Formula  Symmetry  System  Functional  Lowest zone-center optical phonon frequency (negative if imaginary) [cm^-1]
Pt2Cu5Ni  No. 139  -1% isotropic strain within the (100) plane  PBEsol  67.56